{"formula": "SrPb₃Sb₂O", "sg": "Imm2", "xc": "SevenNet-0 (machine-learned potential)", "remark": "doubtful: it relaxed to a cell whose proportions differ from the given one's by over 8%", "unit cell volume (Z = 2) [Å³]": 413.8}
{"formula": "RhCo", "sg": "P4/mmm", "xc": "DFT-r2SCAN", "unit cell volume [Å³]": 25.49, "number of atoms in the cell": 2}
{"formula": "Ag3Hg2In3Te8", "sg": "P-4", "xc": "DFT-r2SCAN", "unit cell volume [Å³]": 550.9, "number of atoms in the cell": 16, "volume per atom [Å³]": 34.43}
{"formula": "Li₃MgCd₂Te₃Br₃", "sg": "Pmn2₁", "xc": "DFT-r2SCAN", "unit cell volume (Z = 2) [Å³]": 734.9, "volume per atom [Å³]": 30.62}
{"formula": "SrInSnH", "sg": "P3m1", "xc": "DFT-r2SCAN", "unit cell volume (Z = 1) [Å³]": 99.25, "volume per atom [Å³]": 24.81}
{"formula": "CoSi₂Bi", "sg": "P4/nmm", "xc": "r2SCAN+rVV10", "unit cell volume [Å³]": 142.8, "number of atoms in the cell": 8, "volume per atom [Å³]": 17.85}
{"formula": "Cs₂Co₂O₅", "sg": "R3̄m", "xc": "r2SCAN+rVV10", "unit cell volume (hexagonal axes, 27 atoms) [Å³]": 494.4, "volume per atom [Å³]": 18.31}
{"formula": "Cs₃Rb₂PuO₆", "sg": "C2/m", "xc": "DFT-r2SCAN", "unit cell volume [Å³]": 527.0, "number of formula units Z": 2}
{"formula": "TaNbRu4Ni2", "sg": "I4/mmm", "xc": "DFT-HSE06", "unit cell volume (16 atoms) [Å³]": 216.2, "volume per atom [Å³]": 13.51}
{"formula": "MnTi₄N₅", "sg": "I4/m", "xc": "DFT-r2SCAN", "unit cell volume [Å³]": 190.6, "number of atoms in the cell": 20}
{"formula": "LaAl₄ScO₉", "sg": "Cm", "xc": "MACE-MPA-0 (machine-learned potential)", "unit cell volume [Å³]": 332.2, "number of formula units Z": 2, "volume per atom [Å³]": 11.07}
{"formula": "SnP", "sg": "I4mm", "xc": "DFT-PBEsol", "unit cell volume [Å³]": 86.68, "number of atoms in the cell": 4}
{"formula": "NbPt", "sg": "Pmma", "xc": "DFT-PBEsol", "unit cell volume (4 atoms) [Å³]": 63.64}
{"formula": "Nd₃Ga₃Ge₂O₁₀S₃", "sg": "P6̄2c", "xc": "vdW-DF-cx", "unit cell volume [Å³]": 638.4, "number of atoms in the cell": 42, "volume per atom [Å³]": 15.20}
{"formula": "AgTaO(SeO₃)₂", "sg": "Cmcm", "xc": "r2SCAN+rVV10", "unit cell volume (44 atoms) [Å³]": 603.7}
{"formula": "GeSSe", "sg": "Cc", "xc": "DFT-HSE06", "unit cell volume (Z = 4) [Å³]": 320.7}